Computed values

monoclinic BaSrCuAsO (No. 6), Pm order with 64% unlike pairs by SevenNet-0+D3(BJ) (machine-learned potential) (remark: doubtful: a label or description may not fit the structure that was computed) => energy relative to the Pm order with 57% unlike pairs 11.03 meV/atom
tetragonal silver gallium tin sulfide (Ag2GaSnS4) (No. 82) by r2SCAN meta-GGA => states at Fermi level with spin-orbit coupling 0.24 per eV per atom
tetragonal rubidium calcium hydride (Rb2CaH4) (No. 139) by r2SCAN meta-GGA => mean electronic permittivity 2.80, mean static permittivity 8.5, mean polar phonon 83 meV, mean phonon 53 meV
tetragonal radium actinium platinum oxide (RaAc2PtO5) (No. 127) by r2SCAN meta-GGA => formation energy -2.82 eV/atom
tetragonal strontium mercury fluoride (SrHg2F8) (No. 97) by r2SCAN meta-GGA => highest phonon frequency 509 cm-1, highest longitudinal phonon frequency at gamma 508 cm-1, mean phonon frequency 217 cm-1, Debye temperature of the mean phonon frequency 416 K, widest phonon gap 93 cm-1, zero point energy 40.3 meV/atom
AuNCO (Cmcm) by rVV10 => volume 15.9 Å³/atom
Ag5Al2F12 (C2/m) by r2SCAN meta-GGA => energy above hull 66 meV/atom, cohesive energy 3.98 eV/atom, density 5.18 g/cm³
hexagonal radium tin tungsten oxide (RaSnWO6) (No. 194) by r2SCAN meta-GGA => calculated least direct gap 2.50 eV
Cs2TlCu2Cl6 (C2/m) by HSE06 hybrid DFT => calculated least direct gap 0.27 eV
hexagonal Dy3CuGeS7 (No. 173), (10-10) facet, outermost layer half a layer of Cu, subsurface 2 S, from the bulk band edges by r2SCAN meta-GGA (remark: 4f levels left out) => surface electron affinity 3.52 eV
monoclinic cobalt(II) metavanadate (CoV2O6) (No. 14) by r²SCAN+U => electron effective mass 6.70 m_e
KTl3Be2F8 (P-3m1) by r2SCAN meta-GGA => calculated least direct gap 4.95 eV, calculated band gap with spin-orbit coupling 4.73 eV
hexagonal Ba2Be2O(BO3)2 (No. 188) by HSE06 hybrid DFT => calculated least direct gap 5.75 eV, calculated band gap with spin-orbit coupling 5.53 eV
a-Sn–In–Ge–O (20.4 at.% Sn, 10.9 at.% In, 3.9 at.% Ge and 64.9 at.% O) by r²SCAN+rVV10 (remark: a learned potential made the glass) => Cahill-Pohl minimum thermal conductivity at 300 K 0.93 W/(m K), Cahill-Pohl minimum thermal conductivity at high temperature 1.0 W/(m K), longitudinal speed of sound 5.08 km/s, transverse speed of sound 2.59 km/s
C10H22MgO2 (C2/c) by r²SCAN+rVV10 => elastic constant (C44) 8.1 GPa, elastic constant (C55) 9.4 GPa, elastic constant (C66) 6.4 GPa, elastic constant (C15) 4.2 GPa, elastic constant (C25) -4.3 GPa, elastic constant (C35) -5.6 GPa
RuO2 on H-terminated diamond(110) by r2SCAN meta-GGA => interface energy 0.80 J/m²
half-Heusler YPdSb (F-43m), -1.2% biaxial strain in the (001) plane by DFT (PBEsol) => energy relative to the unstrained cell 3.697 meV/atom, mean in-plane stress, positive in tension -2.112 GPa
trigonal V-Mn-Fe compound V3Mn2Fe (No. 164) by DFT (PBEsol) => magnetic moment 0.00 μB/atom
orthorhombic nickel ruthenium germanide (Ni3RuGe2) (No. 26) by r2SCAN meta-GGA => states at the Fermi level per eV per atom of its element (Ni 3d) 0.40, states at the Fermi level per eV per atom of its element (Ru 4d) 0.70, states at the Fermi level per eV per atom of its element (Ge 4s) 0.024, states at the Fermi level per eV per atom of its element (Ge 4p) 0.14
tetragonal Hf-Rh-Zn compound Hf4Rh3Zn (No. 139) by r2SCAN meta-GGA => elastic constant (C11) 234 GPa, elastic constant (C12) 115 GPa, elastic constant (C13) 118 GPa, elastic constant (C33) 181 GPa, elastic constant (C44) 40.2 GPa, elastic constant (C66) 45.9 GPa
tetragonal magnesium manganese telluride (Mg4MnTe5) (No. 82) by r²SCAN+rVV10 => mean Bader basin volume (Mg) 7.6 Å³, mean Bader basin volume (Mn) 17.4 Å³, mean Bader basin volume (Te) 56.3 Å³
BiKrF7 (P21/c) by r²SCAN+rVV10 => electrons per atom (filled shells, F 2p) 5.5, band centre from the valence band top (filled shells, F 2p) -1.26 eV
BaNiRhCu (R3m) by r2SCAN meta-GGA => states at the Fermi level per eV per atom of its element (Ba 5d) 0.084, states at the Fermi level per eV per atom of its element (Ni 3d) 0.59, states at the Fermi level per eV per atom of its element (Rh 4d) 0.65, states at the Fermi level per eV per atom of its element (Cu 3d) 0.20
CaB2N2H10 (C2) by r²SCAN+rVV10 and r²SCAN => strongest Raman line 2273 cm-1, strongest Raman line percent of area 17, strongest Raman line efficiency 120 ×10⁻⁹ per cm per sr, total Raman efficiency 740 ×10⁻⁹ per cm per sr, mean electronic permittivity 2.81